First-principles data

| Crystal | Space group | Functional | Real part of the dielectric function at 633 nm | Dielectric loss factor ε″ at 633 nm wavelength |
|---|---|---|---|---|
| Ba₂Sr₂Sn₁₅ | R3̄m | r²SCAN | -10 | 29 |
| Cu₄AuSi | Imma | r²SCAN | -16 | 12 |
| YZr₅Ru₆ | Cmmm | r²SCAN | 2.1 | 22 |
| La8AgAl2 | Immm | r²SCAN | -12 | 24 |
| Ti5Co | P63/mmc | r²SCAN | -2.6 | 21 |
| BaPdGaSn | R3m | r²SCAN | -1.9 | 13 |
| SrPdPtSi₂ | I4̄m2 | r²SCAN | -7.3 | 10 |
| BaSn₂ | Fd3̄m | r²SCAN | -10 | 11 |
| Nb₁₂MoAl₃ | Pmmm | r²SCAN | -7.6 | 30 |
| Mg6Rh2Ir | P-3m1 | r²SCAN | -7.5 | 17 |
| LaSc₃Co | Pm3̄m | r²SCAN | 4.6 | 22 |
| InSnSe | I4/mmm | r2SCAN+rVV10 | -2.2 | 23 |